First-principles data

Crystal, Space group, Theory, Result
Fe5Ni3, C2, PBEsol, unit cell volume 174.3 Å³; number of atoms in the cell 16
TiRuP2O8, Amm2, r²SCAN, unit cell volume (24 atoms) 365.0 Å³
BaNi2Ga2, I4/mmm, PBEsol, conventional cell volume (10 atoms) 183.5 Å³; volume per atom 18.35 Å³
Ba6AsSe2Cl3, C2/m, r2SCAN+rVV10, unit cell volume (Z = 2) 817.7 Å³
K2NiF4-type Sr2CrO4, -, PBEsol, cell volume V (Z = 2) 177.1 Å³
RbAu, Fm-3m, r2SCAN+rVV10, cell volume (Z = 4) 320.6 Å³
Au2InSn, Pmmn, PBEsol, volume of the conventional unit cell 176.4 Å³; number of formula units Z 2
YAsO, Imm2, r²SCAN, unit cell volume 221.0 Å³; number of atoms in the cell 12; volume per atom 18.42 Å³
CaHf2OsIr2, P-3m1, r²SCAN, cell volume 106.1 Å³; number of atoms in the cell 6
Ge7Sn, Cm, MACE-MPA-0 (machine-learned potential), cell volume 397.7 Å³; number of atoms in the cell 16; volume per atom 24.86 Å³
C16H4Br4N4, P-1, r2SCAN+D3(BJ)-ATM, unit cell volume 382.1 Å³; number of atoms in the cell 28
BaSnNCl, R3m, PBE+D3(BJ), volume of the unit cell (hexagonal axes) 299.4 Å³; number of formula units Z 3
SiTe, Cmc2_1, HSE06+D3(BJ), conventional cell volume (8 atoms) 211.8 Å³; volume per atom 26.47 Å³
BaPtAs2, P2/m, r²SCAN, volume of the conventional unit cell (4 atoms) 102.1 Å³
Mg3CdTe4, P-43m, r2SCAN+rVV10, volume of the conventional unit cell 269.4 Å³; number of formula units Z 1; volume per atom 33.67 Å³
GeTiO3, Pm-3m, PBEsol, volume of the conventional unit cell 56.69 Å³; number of atoms in the cell 5
AgBTe2, I-42d, r2SCAN+rVV10, unit cell volume (16 atoms) 382.5 Å³
Hg2BeTe3, Cmc2_1, r2SCAN+rVV10, unit cell volume (24 atoms) 715.9 Å³; volume per atom 29.83 Å³
Be10P2Se7, I-4m2, r2SCAN+rVV10, conventional cell volume 607.2 Å³; number of formula units Z 2; volume per atom 15.98 Å³
Nb2WVC4, Cm, PET-OMat-S (machine-learned potential), unit cell volume (16 atoms) 173.5 Å³
zinc-blende InP, -, LDA, unit-cell volume 198.5 Å³; number of atoms in the cell 8
Ni4Mn3Al, Im-3m, MACE-MPA-0 (machine-learned potential), cell volume 200.4 Å³; number of formula units Z 2
BaAu2O2, I41/amd, PBEsol, conventional cell volume 370.6 Å³; number of formula units Z 4
LiAgAl2S4, I-42m, LAK, volume of the conventional unit cell 334.1 Å³; number of formula units Z 2; volume per atom 20.88 Å³
Ge5Si, Imm2, LDA, conventional cell volume (Z = 2) 260.3 Å³
LiP, P21/c, PBE, conventional cell volume 250.9 Å³; number of atoms in the cell 16; volume per atom 15.68 Å³
Rb4HoTm3Se8, R-3m, r2SCAN+rVV10, cell volume V (hexagonal axes) 1406 Å³; number of atoms in the cell 48
Co2Al3, P-3m1, PBEsol, unit-cell volume 66.55 Å³; number of atoms in the cell 5
CaAl2P2, P63/mmc, HSE06, conventional cell volume 213.1 Å³; number of atoms in the cell 10
Y3Sc2InN6, Cm, r²SCAN, conventional cell volume (24 atoms) 319.1 Å³
In5Al3P4Sb4, R3m, r2SCAN+D4, unit cell volume (hexagonal axes) 1337 Å³; number of atoms in the cell 48
VW4Ge3, I4/mcm, PET-OMAD-S (machine-learned potential), conventional cell volume (Z = 4) 467.6 Å³